## RbKB2Br8 in R-3, no. 148
r²SCAN+rVV10 results
hull distance: 1 meV per atom
E_coh per atom: 3.25 eV atom⁻¹
density ρ: 3.58 g cm⁻³

## Na3Sc3HfO8 in R-3m
r2SCAN results
hull distance: 44 meV per atom
E_coh per atom: 6.17 eV atom⁻¹
density ρ: 4.46 g cm⁻³
E_form (SOC): -3.211 eV atom⁻¹

## Pb3MnBr6Cl2 in C2/m, no. 12
r²SCAN+U+rVV10 results
hull distance: 69 meV per atom
density ρ: 5.22 g cm⁻³
E_form (SOC): -1.057 eV atom⁻¹

## Ca5SnS6 in C2/m, no. 12
r2SCAN results
hull distance: 33 meV per atom
E_coh per atom: 4.72 eV atom⁻¹
density ρ: 3.01 g cm⁻³
E_form (SOC): -2.096 eV atom⁻¹

## C4H2N2O2STl2 in P2_1/c, no. 14
r²SCAN+rVV10 results
hull distance: 117 meV per atom
E_coh per atom: 4.92 eV atom⁻¹
density ρ: 5.12 g cm⁻³
E_form (SOC): -0.391 eV atom⁻¹

## UO2F2 in R-3m
r²SCAN+rVV10 results
hull distance: 0.0 meV per atom
E_coh per atom: 6.16 eV atom⁻¹
density ρ: 6.67 g cm⁻³
E_form (SOC): -3.474 eV atom⁻¹
measured: density 6.37 g/cm³ (computed from X-ray data), formation enthalpy -391.3 kcal/mol (298 K)

## Li2CuMgF6 in P1, no. 1
r2SCAN results
hull distance: 26 meV per atom
E_coh per atom: 4.35 eV atom⁻¹
density ρ: 3.54 g cm⁻³

## C28H26N4O8 in P-1
r²SCAN+rVV10 results
hull distance: 187 meV per atom
E_coh per atom: 5.11 eV atom⁻¹
density ρ: 1.56 g cm⁻³

## RbEuTe2O8 in C2/c, no. 15
r2SCAN results
hull distance: 0.0 meV per atom
E_coh per atom: 4.22 eV atom⁻¹
density ρ: 6.27 g cm⁻³
E_form (SOC): -1.699 eV atom⁻¹

## Cr3TeBr7 in P3m1
r²SCAN+U+rVV10 results
hull distance: 9 meV per atom
density ρ: 4.75 g cm⁻³
E_form (SOC): -0.887 eV atom⁻¹

## PuP in Fm-3m
r2SCAN results
hull distance: 0.0 meV per atom
E_coh per atom: 4.80 eV atom⁻¹
density ρ: 9.74 g cm⁻³
E_form (SOC): -1.514 eV atom⁻¹
measured: density 9.9 g/cm³ (100% theoretical density), formation enthalpy -318 kJ/mol (298 K)

## CsNaYCl5 in C2/c, no. 15
r²SCAN+rVV10 results
hull distance: 69 meV per atom
E_coh per atom: 4.07 eV atom⁻¹
density ρ: 2.71 g cm⁻³